Simulation summary

W₀.₇Si₀.₂P₀.₁ metallic glass was studied in DFT (r2SCAN) (remark: a learned potential made the glass; not converged), where its thermoelectric power at 300 K equals -1.9 uV/K. amorphous Zr50N40Ir10 was studied in DFT (r2SCAN) (remark: a learned potential made the glass; not converged), where its thermoelectric power at 300 K equals -0.9 uV/K. Ta₀.₈P₀.₂ metallic glass was studied in DFT (r2SCAN) (remark: a learned potential made the glass; not converged), where its thermoelectric power at 300 K equals -0.4 uV/K. Within DFT (r2SCAN), amorphous W75Zr25 (remark: a learned potential made the glass; some cells are partly ordered; not converged) is found to have a thermoelectric power at 300 K of 1.6 uV/K.